Calculated properties

r2SCAN gives NaBa3PdO6 [R-3c] a net magnetic moment of 1.00 μB per formula unit.
r2SCAN predicts that Lu2Ru2Rh15 [R-3m] has a net magnetic moment of 0.00 μB per formula unit.
r2SCAN gives ErNiSb [P4/nmm] (remark: 4f moments left out) a net magnetic moment of 0.00 μB per formula unit.
r2SCAN+rVV10 gives Ti3Ru3AsP2 [P-6] a net magnetic moment of 0.00 μB per formula unit.